{"formula": "SiN1.128 glass (2.884 g/cm3)", "xc": "r2SCAN with HSE06's shift", "remark": "a learned potential made the glass; this method failed a lab check: refractive index", "refractive index at 633 nm": 2.238}